DFT results

La₂Cu₂PbSn (space group P6̄m2) by PBEsol → unit-cell volume 146.7 Å³, number of formula units Z 1
Y₃RuIn₃Ge₂ (space group P6̄2m) by PBEsol → unit-cell volume 193.4 Å³, number of formula units Z 1
Cd₂PbGeO₆ (space group R3) by PET-OMat-S (machine-learned potential) → unit-cell volume (hexagonal axes) 380.8 Å³, number of formula units Z 3, volume per atom 12.69 Å³
SrBaPbF₆ (space group P3m1) by PBE → unit-cell volume 168.6 Å³, number of formula units Z 1
Na₂Li₂SrP₂ (space group R3̄m) by r2SCAN → unit-cell volume (hexagonal axes, Z = 3) 438.1 Å³
MgAl₄SiAs₆ (space group P4̄2₁m) by r2SCAN → unit-cell volume (Z = 2) 551.5 Å³
RuPt (space group P4/mmm) by r2SCAN → unit-cell volume 28.71 Å³, number of formula units Z 1
tetragonal silver indium selenide by MN15 → unit-cell volume 442.3 Å³, number of atoms in the cell 16, volume per atom 27.64 Å³
Ba₂O(OH)₂ (space group C2/m) by r2SCAN → unit-cell volume (Z = 2) 214.6 Å³
NaTlS (space group P2₁/m) by r2SCAN+rVV10 → unit-cell volume (Z = 2) 151.5 Å³
ScInN₂ (space group R3̄m) by PBEsol → unit-cell volume (hexagonal axes) 142.6 Å³, number of formula units Z 3, volume per atom 11.88 Å³
sodium chromate (space group Fd3̄m) by r2SCAN → unit-cell volume 688.2 Å³, number of formula units Z 8, volume per atom 12.29 Å³
Li₂CdSb (space group Fm3̄m) by LDA → unit-cell volume 287.0 Å³, number of formula units Z 4
SnGeS₃ (space group P2₁/c) by revPBE+D3 → unit-cell volume (20 atoms) 460.8 Å³
Mn₅FeCr₆N₁₂ (space group P4mm) by r2SCAN → unit-cell volume (Z = 1) 217.0 Å³, volume per atom 9.040 Å³
La2SiO2 (space group I4/mmm) by r2SCAN → unit-cell volume (10 atoms) 223.9 Å³, volume per atom 22.39 Å³